Calculated properties

When WGa26As27 in F-43m is calculated with DFT (r2SCAN), the unit cell volume is 4927 Å³ and the number of formula units Z is 4.

When orthorhombic AlAsO$_4$ in Cmmm is calculated with DFT (r2SCAN), the unit cell volume (Z = 2) is 107.4 Å³.

When tetragonal Sc$_2$Mg$_3$Cd$_3$ in P$\bar{4}$m2 is calculated with DFT (r2SCAN), the conventional cell volume is 169.3 Å³ and the number of formula units Z is 1.

We ran DFT (r2SCAN) on tetragonal BaHfN$_2$ in P4/nmm and found that its volume of the conventional unit cell is 143.4 Å³ and its number of formula units Z is 2.

When rock-salt SiC in Fm$\bar{3}$m is calculated with DFT (PBEsol), the cell volume (8 atoms) is 66.18 Å³.

When tetragonal CaFe$_3$N$_4$ in I$\bar{4}$2m is calculated with DFT (r2SCAN), the unit cell volume is 189.4 Å³, the number of formula units Z is 2 and the volume per atom is 11.84 Å³.

We ran DFT (r2SCAN) on triclinic Ca$_4$HfN$_4$ in P$\bar{1}$ and found that its cell volume is 301.9 Å³ and its number of atoms in the cell is 18.

We ran r2SCAN+rVV10+SOC on monoclinic Nb$_2$Pt$_2$Ag$_5$Pd$_3$ in Cm and found that its unit-cell volume is 383.2 Å³ and its number of formula units Z is 2.

When Mg2PbGeSb4 in I-4 is calculated with MACE-MPA-0 (machine-learned potential), the unit cell volume (Z = 2) is 551.5 Å³.

We ran r2SCAN+rVV10 on tetragonal AgAlTe$_2$ in P$\bar{4}$m2 and found that its conventional cell volume (Z = 1) is 120.9 Å³.

We ran DFT (PBE) on cubic perovskite YAlO3 in Pm-3m and found that its conventional cell volume (5 atoms) is 51.40 Å³.

We ran HSE06+D3 on monoclinic BiSeBr in P2$_1$/m and found that its unit cell volume is 196.2 Å³ and its number of formula units Z is 2.

We ran DFT (r2SCAN) on monoclinic Y$_6$Zn$_2$S$_3$ in C2/m and found that its volume of the unit cell (22 atoms) is 534.4 Å³.

We ran DFT (PBE) on monoclinic InScAlN$_3$ in Cm and found that its conventional cell volume (Z = 4) is 326.2 Å³.

We ran r2SCAN+rVV10 on orthorhombic Tb$_5$Ag$_2$Sb in Pna2$_1$ and found that its unit cell volume is 848.3 Å³ and its number of atoms in the cell is 32.

We ran DFT (r2SCAN) on hexagonal La$_2$Ni$_3$Si in P$\bar{6}$m2 and found that its unit cell volume (Z = 1) is 118.5 Å³.

When Au4CuAg4 in I-42m is calculated with hybrid DFT (HSE06), the unit cell volume is 328.6 Å³ and the number of formula units Z is 2.

When tetragonal Ba$_2$Fe$_2$O$_5$ in P4/mmm is calculated with DFT (PBEsol) (remark: not the ground state; doubtful), the unit cell volume is 119.5 Å³ and the number of formula units Z is 1.

When monoclinic Li$_3$Y$_2$AlS$_6$ in C2/m is calculated with DFT (r2SCAN), the volume of the unit cell (Z = 2) is 458.2 Å³.

We ran PET-MAD-S 1.6 (machine-learned potential) on Mo5Sn in P2/m and found that its unit cell volume is 98.16 Å³ and its number of formula units Z is 1.

When trigonal BaCa$_{17}$Ga$_{18}$Se$_{18}$S$_{27}$ in P3m1 is calculated with vdW-DF-cx, the cell volume V is 1957 Å³ and the number of formula units Z is 1.

When MgVPBr in P4/mmm is calculated with DFT (PBE), the volume of the unit cell is 76.62 Å³ and the number of atoms in the cell is 4.

We ran PET-OMat-S (machine-learned potential) on orthorhombic MnFePtNi in Pmmm and found that its conventional cell volume (Z = 1) is 47.65 Å³.

When monoclinic AlGaO$_3$ in Cm is calculated with SevenNet-0 (machine-learned potential), the unit cell volume is 284.1 Å³ and the number of atoms in the cell is 20.